{"formula": "R-3m RbTmO2(10-14)/Pnma LaScO3(111) interface", "xc": "r²SCAN+rVV10 with HSE06 band edges", "remark": "4f levels left out", "valence band lineup (film measured from the substrate) [eV]": 0.126, "conduction band lineup (film measured from the substrate) [eV]": -0.596}